Simulation summary

r2SCAN+SOC predicts that the (100) face of Ca2Ag (space group I4/mmm) (film 5.5 angstroms in thickness) (remark: doubtful: it includes the strain energy of another functional's geometry) has a surface energy γ of 0.75 J m-2.